Simulation summary

According to DFT-HSE06, Bi4 Hf3 Rh4 Ti1 (P-43m, #215) has a volume of the conventional unit cell of 252.5 Å³ and a number of formula units Z of 1.
At the DFT-PBEsol level, Sn3 Te1 (P4/mmm, #123) shows a volume of the conventional unit cell (4 atoms) of 116.6 Å³ and a volume per atom of 29.14 Å³.
According to r2SCAN0, Mg8 O32 S7 Te1 (Cmm2, #35) has a cell volume V (96 atoms) of 1069 Å³.
According to CHGNet 0.3.0 (machine-learned potential), Cd1 Ni3 O4 (Pm-3m, #221) has a volume of the unit cell (Z = 1) of 85.33 Å³.
At the r2SCAN+D3 level, OsC3O3I3 (P-1) shows a unit cell volume of 487.6 Å³ and a number of formula units Z of 2.
According to PET-OMat-S (machine-learned potential), Ca1 F6 In1 V1 (P312, #149) has a unit cell volume (9 atoms) of 167.3 Å³.
At the DFT-r2SCAN level, Pt2MnAl (I4/mmm) shows a unit-cell volume (Z = 2) of 116.1 Å³ and a volume per atom of 14.51 Å³.
At the MACE-MPA-0 (machine-learned potential) level, Ca6 O1 S1 Si2 (C2/m, #12) shows a unit cell volume of 489.8 Å³ and a number of atoms in the cell of 20.